First-principles data

Gd2CuCoO6 (gadolinium copper cobalt oxide) (space group R-3, #148) | r2SCAN+U | largest atomic moment 6.86 μB